Calculated properties

Ga2Te5 (space group I4/m) was studied in ensemble Monte Carlo (on r2SCAN's valleys corrected by HSE06) (remark: with couplings borrowed from higher states), where its drift velocity of electrons in an electric field of 20 kV/cm equals 0.539 10⁷ cm/s.